Formula & Symmetry & Method & DOS(EF) [per eV per atom] \\
\hline
MgMn2Pt3 & P4/mmm & DFT-r2SCAN & 0.22 \\